Computed values

We ran DFT-r2SCAN on rhombohedral BiGd3O14Ru4 (R-3m, #166) and found that its bismuth 6p occupation number per atom is 1.2, its DOS-weighted average of E − E_VBM over occupied Bi 6p states is -5.37 eV, its ruthenium 4d occupation number per atom is 5.9, its DOS-weighted average of E − E_VBM over occupied Ru 4d states is -3.57 eV, its oxygen 2p occupation number per atom is 4.9 and its DOS-weighted average of E − E_VBM over occupied O 2p states is -4.37 eV.
When orthorhombic CsO4TaTl2 (Imm2, #44) is calculated with DFT-r2SCAN, the cesium 5p occupation number per atom is 5.9, the DOS-weighted average of E − E_VBM over occupied Cs 5p states is -7.21 eV, the thallium 6s occupation number per atom is 1.8, the DOS-weighted average of E − E_VBM over occupied Tl 6s states is -3.02 eV, the thallium 6p occupation number per atom is 0.7 and the DOS-weighted average of E − E_VBM over occupied Tl 6p states is -2.11 eV.
When tetragonal BaGe3Ru (I4mm, #107) is calculated with DFT-r2SCAN, the germanium 4p occupation number per atom is 2.8 and the normalized first moment of the occupied Ge 4p projected density of states about EF is -2.67 eV.
When Ba2LaCu3O7 (P4mm) is calculated with DFT-r2SCAN, the copper 3d occupation number per atom is 9.2, the normalized first moment of the occupied Cu 3d projected density of states about EF is -3.11 eV, the oxygen 2p occupation number per atom is 5.1 and the normalized first moment of the occupied O 2p projected density of states about EF is -2.71 eV.
When orthorhombic Co3O8U2 (Pnnm, #58) is calculated with r2SCAN+U, the oxygen 2p occupation number per atom is 4.8 and the DOS-weighted average of E − E_VBM over occupied O 2p states is -3.26 eV.
We ran DFT-r2SCAN on LaMgNiSi2 (I-4m2) and found that its silicon 3p occupation number per atom is 3.3 and its normalized first moment of the occupied Si 3p projected density of states about EF is -2.83 eV.
We ran r2SCAN+U+rVV10 on monoclinic Cl6K3Mn (P2_1/c, #14) and found that its potassium 3p occupation number per atom is 6.0, its DOS-weighted average of E − E_VBM over occupied K 3p states is -11.79 eV, its manganese 3d occupation number per atom is 5.0, its DOS-weighted average of E − E_VBM over occupied Mn 3d states is -3.78 eV, its chlorine 3p occupation number per atom is 5.6 and its DOS-weighted average of E − E_VBM over occupied Cl 3p states is -1.78 eV.
When hexagonal Ca3Ga3GePd2 (P-62m, #189) is calculated with DFT-r2SCAN, the palladium 4d occupation number per atom is 9.6, the normalized first moment of the occupied Pd 4d projected density of states about EF is -3.08 eV, the gallium 4s occupation number per atom is 1.4, the normalized first moment of the occupied Ga 4s projected density of states about EF is -5.80 eV, the gallium 4p occupation number per atom is 2.3 and the normalized first moment of the occupied Ga 4p projected density of states about EF is -2.54 eV.